Computed values

r2SCAN-L gives hexagonal Laves phase NbFe2 a m_spin(Nb) of 0.20 μ_B and a m_spin(Fe) of 2.04 μ_B.